DFT results

Y₃ON (C2/m, No. 12); r2SCAN; unit cell volume (20 atoms): 358.2 Å³
BiCs₂SbO₄ (C2, No. 5); MACE-MPA-0+D3(BJ) (machine-learned potential) (remark: doubtful: it relaxed to a cell whose proportions differ from the given one's by over 8%); unit cell volume: 378.3 Å³; number of atoms in the cell: 16; volume per atom: 23.64 Å³
rhombohedral NbLiO₃ (R3c, No. 161); LDA; unit cell volume (hexagonal axes, Z = 6): 307.2 Å³; volume per atom: 10.24 Å³
TiGeO₄ (I4̄m2, No. 119); CHGNet 0.3.0 (machine-learned potential); unit cell volume: 137.2 Å³; number of formula units Z: 2; volume per atom: 11.43 Å³
KSi₂P₃ (C2/c, No. 15); r²SCAN+D3; unit cell volume (Z = 16): 2124 Å³
Nb₄Zr₂C₃N₃ (P3m1, No. 156); vdW-DF; unit cell volume (Z = 1): 142.3 Å³
AuBa₂O₂Cl (R3̄m, No. 166); r²SCAN+D3(BJ); unit cell volume (hexagonal axes, Z = 3): 461.4 Å³
thulium iron germanide (Tm₃Fe₄Ge₄) (Immm, No. 71); r2SCAN; unit cell volume: 376.0 Å³; number of formula units Z: 2
cesium sodium vanadium fluoride (CsNa₃V₂F₁₂) (P4̄m2, No. 115); PBE+U; unit cell volume: 288.5 Å³; number of formula units Z: 1; volume per atom: 16.03 Å³
intermetallic TiIr₂Sn (I4/mmm, No. 139); r²SCAN+SOC; unit cell volume: 125.8 Å³; number of formula units Z: 2
intermetallic ZrTiFeCo₃ (P3̄m1, No. 164); PBE; unit cell volume: 158.3 Å³; number of atoms in the cell: 12; volume per atom: 13.19 Å³
yttrium aluminum chromium nitride (Y₆AlCr₂N₃) (C2/m, No. 12); PET-OMat-S (machine-learned potential) (remark: not the ground state); unit cell volume: 479.9 Å³; number of atoms in the cell: 24
intermetallic PtCu₃ (C2/m, No. 12); PET-MAD-S 1.6 (machine-learned potential); unit cell volume: 100.5 Å³; number of atoms in the cell: 8
yttrium oxide (YO₂) (P1̄, No. 2); HSE06; unit cell volume (Z = 3): 120.6 Å³
Ca5Mg3Si4 (P-43m); PET-OMAD-S (machine-learned potential); unit cell volume (Z = 1): 313.9 Å³
Hg₂ZnMgSeTe₃ (Amm2, No. 38); PBEsol; unit cell volume: 985.3 Å³; number of formula units Z: 4; volume per atom: 30.79 Å³